w-AlN; HSE06+D3(BJ); calculated minimum direct band gap: 5.541 eV [measured: band gap = 6.28 eV (hexagonal, 0 K)]
Ru2ZrSn (Fm-3m); r²SCAN; net magnetization: 0.00 Bohr magnetons per atom
ordered Ga$_{0.5}$Al$_{0.5}$Sb (R$\bar{3}$m, rhombohedral); PBE; density of states within about 0.2 eV of the Fermi energy: 0.521 states/eV per atom; Fermi-surface average of v$_{F}$: 9.175 10⁵ m/s
VMgAgO$_{4}$ (R$\bar{3}$, rhombohedral); r²SCAN; ρ: 4.26 g/cm³; decomposition energy (negative if stable): 38 meV/atom; cohesive energy: 5.15 eV/atom